DFT results

PbScPuO6 [P-31c]
functional: DFT (r2SCAN)
energy above hull (E_hull): 69 meV/atom
energy of cohesion: 5.53 eV per atom
mass density: 7.17 g/cm3
energy of formation including the spin-orbit interaction: -2.552 eV per atom

C24H40CoN2Si2 [P-1, no. 2]
functional: r2SCAN+rVV10
energy above hull (E_hull): 182 meV/atom
energy of cohesion: 4.47 eV per atom
mass density: 1.28 g/cm3

CsTlSiSeS2 [C2/m, no. 12]
functional: r2SCAN+rVV10
energy above hull (E_hull): 0.0 meV/atom
energy of cohesion: 3.79 eV per atom
mass density: 4.61 g/cm3
energy of formation including the spin-orbit interaction: -0.968 eV per atom

Na2ZnGaF8 [Cmmm, no. 65]
functional: DFT (r2SCAN)
energy above hull (E_hull): 50 meV/atom
energy of cohesion: 3.73 eV per atom
mass density: 3.69 g/cm3

Na6Co(SO4)4·4H2O [P-1, no. 2]
functional: r2SCAN+U
energy above hull (E_hull): 0.0 meV/atom
mass density: 2.61 g/cm3

orthorhombic CdP2
functional: DFT (r2SCAN)
energy above hull (E_hull): 0.0 meV/atom
energy of cohesion: 2.82 eV per atom
mass density: 4.13 g/cm3
measured: density 4.19 g/cm³ (α, single crystal, directly measured density)

AuPaCl6 [P-1, no. 2]
functional: r2SCAN+rVV10
energy above hull (E_hull): 24 meV/atom
energy of cohesion: 3.99 eV per atom
mass density: 4.74 g/cm3
energy of formation including the spin-orbit interaction: -1.673 eV per atom

CaCl2·4H2O [P-1]
functional: r2SCAN+rVV10
energy above hull (E_hull): 0.0 meV/atom
energy of cohesion: 3.77 eV per atom
mass density: 1.96 g/cm3
measured: density 1.83 g/cm³ (triclinic)

BiAlTe3 [P2_1/m, no. 11]
functional: r2SCAN+rVV10
energy above hull (E_hull): 99 meV/atom
energy of cohesion: 3.06 eV per atom
mass density: 5.61 g/cm3
energy of formation including the spin-orbit interaction: -0.253 eV per atom

LaAlSe3 [C2/m, no. 12]
functional: r2SCAN+rVV10
energy above hull (E_hull): 61 meV/atom
energy of cohesion: 4.85 eV per atom
mass density: 5.10 g/cm3

BaYAlTe4 [P21/m]
functional: r2SCAN+rVV10
energy above hull (E_hull): 90 meV/atom
energy of cohesion: 4.27 eV per atom
mass density: 5.29 g/cm3
energy of formation including the spin-orbit interaction: -1.356 eV per atom

Na4VO4(OH) [Pnma]
functional: DFT (r2SCAN)
energy above hull (E_hull): 0.0 meV/atom
energy of cohesion: 4.42 eV per atom
mass density: 2.73 g/cm3

Cu3ScSe3 [R-3, no. 148]
functional: DFT (r2SCAN)
energy above hull (E_hull): 24 meV/atom
energy of cohesion: 4.11 eV per atom
mass density: 6.07 g/cm3
measured: Cu3ScSe3 (trigonal, Cu2Gd2/3Se2 type): density 6.34 g/cm³ (X-ray)

La4O4Se3 [Amm2, no. 38]
functional: DFT (r2SCAN)
energy above hull (E_hull): 0.0 meV/atom
energy of cohesion: 6.28 eV per atom
mass density: 6.10 g/cm3
measured: density 6.1 g/cm³ (single crystal, X-ray diffraction)

ZnPaF6 [Fm-3m, no. 225]
functional: DFT (r2SCAN)
energy above hull (E_hull): 54 meV/atom
energy of cohesion: 5.15 eV per atom
mass density: 4.54 g/cm3
energy of formation including the spin-orbit interaction: -3.511 eV per atom

C10H17N5O5 [P2_1, no. 4]
functional: r2SCAN+rVV10
energy above hull (E_hull): 135 meV/atom
energy of cohesion: 4.62 eV per atom
mass density: 1.51 g/cm3

BaCaZr2O6 [P4/mmm]
functional: DFT (r2SCAN)
energy above hull (E_hull): 98 meV/atom
energy of cohesion: 6.75 eV per atom
mass density: 5.27 g/cm3

C14H18O7 [P2_1, no. 4]
functional: r2SCAN+rVV10
energy above hull (E_hull): 223 meV/atom
energy of cohesion: 4.74 eV per atom
mass density: 1.46 g/cm3

Ag12SnTe7 [R-3]
functional: r2SCAN+rVV10
energy above hull (E_hull): 80 meV/atom
energy of cohesion: 2.97 eV per atom
mass density: 7.91 g/cm3
energy of formation including the spin-orbit interaction: -0.016 eV per atom

Cs3PuNb2O8 [P-3m1, no. 164]
functional: DFT (r2SCAN)
energy above hull (E_hull): 6 meV/atom
energy of cohesion: 5.67 eV per atom
mass density: 5.36 g/cm3
energy of formation including the spin-orbit interaction: -2.747 eV per atom

ZnSb2 [P4_32_12, no. 96]
functional: r2SCAN+rVV10
energy above hull (E_hull): 10 meV/atom
energy of cohesion: 2.47 eV per atom
mass density: 5.58 g/cm3
energy of formation including the spin-orbit interaction: -0.046 eV per atom

Ca2MnZrO6 [P2_1/c, no. 14]
functional: r2SCAN+U
energy above hull (E_hull): 3 meV/atom
mass density: 4.61 g/cm3

Ba3PbBr4F4 [P4mm, no. 99]
functional: r2SCAN+rVV10
energy above hull (E_hull): 10 meV/atom
energy of cohesion: 4.67 eV per atom
mass density: 5.82 g/cm3
energy of formation including the spin-orbit interaction: -3.038 eV per atom

GdHoCu2O2S2 [P4mm, no. 99]
functional: DFT (r2SCAN)
remark: 4f levels left out
energy above hull (E_hull): 28 meV/atom
mass density: 7.46 g/cm3
net magnetic moment excluding Ho 4f moments: 0.00 μB per formula unit